Computed values

LiCu₂BP₂O₈(OH)₂ (space group P2₁2₁2₁, no. 19) by r²SCAN+U => total magnetic moment per atom 0.00 μ_B/atom
VZrPt₂S₈ (space group P3m1, no. 156) by r²SCAN+D3(BJ) => lattice constant a 3.528 angstrom, lattice parameter c 21.47 angstrom, calculated density 5.660 g/cm³, mean nearest-neighbour (NN) spacing 2.428 angstrom, smallest first-neighbour distance of vanadium 2.414 angstrom, largest V–ligand distance in the first coordination shell 2.423 angstrom
Hf₂RhIr (space group Pmmn, no. 59) by DFT (r2SCAN) => N(E_F) with SOC 0.65 per eV per atom, cohesive energy with SOC 6.88 eV atom⁻¹
K2SrZn2Se3S (space group P1) by hybrid DFT (HSE06) => lattice constant a 4.163 angstrom, b lattice parameter 8.382 angstrom, lattice parameter c 8.443 angstrom, calculated density 3.643 g/cm³, mean nearest-neighbour (NN) spacing 2.709 angstrom